| Compound | Symmetry | Functional | Phonon entropy at 50 K [J/(mol K)] | Phonon entropy at 100 K [J/(mol K)] | Phonon entropy at 200 K [J/(mol K)] | Phonon entropy at 298 K [J/(mol K)] | Phonon entropy at 600 K [J/(mol K)] | Phonon entropy at 1000 K [J/(mol K)] | experimental value |
|---|---|---|---|---|---|---|---|---|---|
| CsErSiS4 | P212121 | r2SCAN+rVV10 | 35.0 | 85.4 | 166.6 | 225.4 | 338.8 | 426.3 | - |
| Ti3P-type Ta3Si | - | r²SCAN | 11.6 | 42.0 | 91.6 | 126.4 | 192.4 | 242.8 | - |
| ZrF4 | P21/c | r²SCAN | 4.5 | 22.5 | 66.0 | 103.5 | 182.0 | 243.5 | ZrF4 (monoclinic, C2/c): standard entropy = 104.6 J/(mol K) (298 K) |
| CaCoFeF6 | P42nm | r2SCAN+U | 17.1 | 63.0 | 155.7 | 228.6 | 373.5 | 485.1 | - |
| Cu2CdSnTeSe3 | Cm | r2SCAN+rVV10 | 56.8 | 137.6 | 253.6 | 328.8 | 465.6 | 566.4 | - |
| Y2VO4(AsO4) | I-4m2 | r²SCAN | 11 | 53 | 148 | 228 | 402 | 545 | - |
| SrCaMgSbP | Cmc21 | r2SCAN+rVV10 | 18.5 | 58.5 | 124.5 | 169.5 | 254.0 | 317.0 | - |
| La3Pt3Bi4 | I-43d | r2SCAN+rVV10 | 105 | 238 | 399 | 497 | 670 | 797 | - |